MgAl2S4 (space group P63mc) was studied in r2SCAN+rVV10, where its conduction-band effective mass equals 0.49 m0. Within HSE06 hybrid DFT, orthorhombic Ag2Cd5In4Se12 (space group I222, orthorhombic) is found to have a computed Eg of 1.4 eV.